Simulation summary

r2SCAN meta-GGA gives CuGe2Pt3Sc3 [P-62m, hexagonal] a mean net atomic charge of Sc from Bader analysis of 1.64 e, a mean net atomic charge of Pt from Bader analysis of -1.16 e, a mean net atomic charge of Cu from Bader analysis of -0.04 e and a mean net atomic charge of Ge from Bader analysis of -0.70 e.

r²SCAN+U gives CeCl6CsIn2 [R3, rhombohedral] a mean net atomic charge of Cs from Bader analysis of 0.89 e, a mean net atomic charge of Ce from Bader analysis of 2.09 e, a mean net atomic charge of In from Bader analysis of 0.80 e and a mean net atomic charge of Cl from Bader analysis of -0.76 e.

r2SCAN meta-GGA predicts that La6RuZn5 [Immm, orthorhombic] has a mean net atomic charge of La from Bader analysis of 1.15 e, a mean net atomic charge of Ru from Bader analysis of -1.82 e and a mean net atomic charge of Zn from Bader analysis of -1.02 e.

r2SCAN meta-GGA gives KSn2(PO4)3 [R-3] a mean net atomic charge of K from Bader analysis of 0.90 e, a mean net atomic charge of Sn from Bader analysis of 2.77 e, a mean net atomic charge of P from Bader analysis of 3.91 e and a mean net atomic charge of O from Bader analysis of -1.51 e.

r2SCAN meta-GGA gives CeNa8O18Si6 [R-3m, rhombohedral] a mean net atomic charge of Na from Bader analysis of 0.89 e, a mean net atomic charge of Ce from Bader analysis of 2.49 e, a mean net atomic charge of Si from Bader analysis of 3.32 e and a mean net atomic charge of O from Bader analysis of -1.64 e.

r²SCAN+rVV10 predicts that SrCa4Te5 [I4/mmm] has a mean net atomic charge of Sr from Bader analysis of 1.45 e, a mean net atomic charge of Ca from Bader analysis of 1.49 e and a mean net atomic charge of Te from Bader analysis of -1.48 e.

r2SCAN meta-GGA gives GeO8P2Pb [C2/c, monoclinic] a mean net atomic charge of Pb from Bader analysis of 1.58 e, a mean net atomic charge of Ge from Bader analysis of 2.70 e, a mean net atomic charge of P from Bader analysis of 3.89 e and a mean net atomic charge of O from Bader analysis of -1.51 e.

r2SCAN meta-GGA gives AlAuCa2 [P21/m, monoclinic] a mean net atomic charge of Ca from Bader analysis of 1.36 e, a mean net atomic charge of Au from Bader analysis of -2.40 e and a mean net atomic charge of Al from Bader analysis of -0.31 e.

r2SCAN meta-GGA gives Dy2O14S2Te2Zn [P-1, triclinic] a mean net atomic charge of Dy from Bader analysis of 2.32 e, a mean net atomic charge of Zn from Bader analysis of 1.42 e, a mean net atomic charge of Te from Bader analysis of 2.41 e, a mean net atomic charge of S from Bader analysis of 4.10 e and a mean net atomic charge of O from Bader analysis of -1.36 e.

r²SCAN+rVV10 gives AgInP2Se6 [P-31c, trigonal] a mean net atomic charge of Ag from Bader analysis of 0.37 e, a mean net atomic charge of In from Bader analysis of 1.21 e, a mean net atomic charge of P from Bader analysis of 0.41 e and a mean net atomic charge of Se from Bader analysis of -0.40 e.

r2SCAN meta-GGA predicts that MnZn5 [Cmmm, orthorhombic] has a mean net atomic charge of Mn from Bader analysis of 0.44 e and a mean net atomic charge of Zn from Bader analysis of -0.09 e.

r2SCAN meta-GGA predicts that Pt5RhW2 [Amm2, orthorhombic] has a mean net atomic charge of W from Bader analysis of 1.36 e, a mean net atomic charge of Rh from Bader analysis of -0.18 e and a mean net atomic charge of Pt from Bader analysis of -0.51 e.